Simulation summary

wurtzite-stannite copper zinc germanium sulfide
functional: r²SCAN
lattice thermal conductivity along the most conductive direction at 300 K (BTE, r2SCAN): 9.29 W/m-K

Mg4As2O9 (space group P-3c1)
functional: r²SCAN
lattice thermal conductivity along the most conductive direction at 300 K (BTE, r2SCAN): 10.83 W/m-K